We ran r2SCAN+rVV10 on Na2O4S (P6222) and found that its cell volume V (Z = 3) is 269.6 Å³.

We ran r2SCAN on BaO3Zr (R-3) and found that its cell volume V (hexagonal axes, Z = 6) is 491.6 Å³.

When Cu3LiO6Ti2 (C2/m) is calculated with r2SCAN, the cell volume V is 265.0 Å³ and the number of formula units Z is 2.

When Al7BBe4O16 (P1) is calculated with r2SCAN, the cell volume V is 222.0 Å³ and the number of atoms in the cell is 28.

We ran HSE06+D3 on BeGaAsI (P-3m1) and found that its cell volume V (8 atoms) is 189.2 Å³.

When Se (C2) is calculated with PET-OMat-S+D3(BJ) (machine-learned potential), the cell volume V is 151.7 Å³ and the number of atoms in the cell is 6.

We ran GFN1-xTB (tight binding) on B4N2PSb (Cm) and found that its cell volume V (16 atoms) is 173.5 Å³ and its volume per atom is 10.84 Å³.

When hexagonal diamond Sn (P63/mmc) is calculated with AM05, the cell volume V (4 atoms) is 142.6 Å³.

We ran HSE06+D3 on Br4InOTa (C2) and found that its cell volume V (Z = 2) is 365.3 Å³ and its volume per atom is 26.09 Å³.

When Na2CuSbCl6 (R3) is calculated with r2SCAN+rVV10, the cell volume V (hexagonal axes, 30 atoms) is 743.4 Å³.

We ran r2SCAN on PdNiSi4 (R-3m) and found that its cell volume V (hexagonal axes) is 261.5 Å³ and its number of atoms in the cell is 18.

When calcite-type BLuO3 is calculated with PBE, the cell volume V (hexagonal axes) is 347.4 Å³ and the number of formula units Z is 6.